First-principles data

When rhombohedral Al4P3Sb in No. 160 is calculated with DFT (PBEsol), the unit cell volume (hexagonal axes) is 538.5 Å³ and the number of formula units Z is 3.